Simulation summary

Na₃AgAu₂Bi₂ (C2/m, No. 12) was studied in r²SCAN+rVV10, where its ΔEf equals -0.3 eV/atom.